{"compound": "Y5Ti3N8", "space_group": "R-3m", "system": "+1.6% uniaxial deformation along [1-100]", "method": "N12", "average DOS within approximately ±0.4 eV of the Fermi level [states/eV per atom]": 0.287, "energy difference ΔE with respect to the unstrained lattice [meV per atom]": 3.010, "σ_uniaxial (tensile > 0) [GPa]": 5.140}
{"compound": "TiRuSi", "space_group": "Pnma", "system": "-1% uniaxial deformation along [010]", "method": "r2SCAN+D3(BJ)", "remark": "doubtful: the average over energy may be far from the value at the Fermi level itself, and can even change the other way", "average DOS within approximately ±0.4 eV of the Fermi level [states/eV per atom]": 0.458}
{"compound": "Mo5RuPtAl", "space_group": "Pmm2", "system": "Pd_Pt defect, 1-in-4 replacement", "method": "HSE12s", "average DOS within approximately ±0.4 eV of the Fermi level [states/eV per atom]": 0.452}
{"compound": "Ti3CrCN3", "space_group": "R3m", "system": "Sn_Ti defect (site 1 of 3), dopant: Sn, 16.7%", "method": "WC", "average DOS within approximately ±0.4 eV of the Fermi level [states/eV per atom]": 0.315, "spin polarization near the Fermi level [%]": 0.88, "net spin magnetic moment per cell [μ_B]": 4.472, "maximum local spin moment [μ_B]": 2.290}